DFT results

At the r2SCAN level, triclinic La₂SiC in P1 shows a resistivity–mean free path product along the worst axis of 88.1 ×10⁻¹⁶ Ω m².

According to r2SCAN, orthorhombic Sr₂SnSi₂ in Cmmm has a resistivity–mean free path product along the worst axis of 29.5 ×10⁻¹⁶ Ω m².

According to r2SCAN, CoIr5Ga6 in Cmmm has a resistivity–mean free path product along the worst axis of 20.4 ×10⁻¹⁶ Ω m² and a spin polarization of the current of -8 %.

According to r2SCAN, orthorhombic CaNi₅Al₇ in Imm2 has a resistivity–mean free path product along the worst axis of 20.2 ×10⁻¹⁶ Ω m².

At the r2SCAN level, Ca4Pd3Ga in Pmm2 shows a resistivity–mean free path product along the worst axis of 55.2 ×10⁻¹⁶ Ω m².

According to r2SCAN, hexagonal Ti₃Ni₃Pd in P6₃/m has a resistivity–mean free path product along the worst axis of 21.0 ×10⁻¹⁶ Ω m².

At the r2SCAN level, rhombohedral Sc₃Fe₈Zn in R3m shows a resistivity–mean free path product along the worst axis of 23.7 ×10⁻¹⁶ Ω m² and a spin polarization of the current of 66 %.

At the r2SCAN level, Zr2PtZn in P4/mmm shows a resistivity–mean free path product along the worst axis of 11.7 ×10⁻¹⁶ Ω m².